First-principles data

* Ge1 N1 S1 (space group Pbcn, #60): r2SCAN cell volume V (24 atoms) 400.6 Å³, volume per atom 16.69 Å³
* V10InGa (space group C2/m): HSE06 volume of the unit cell 331.4 Å³, number of atoms in the cell 24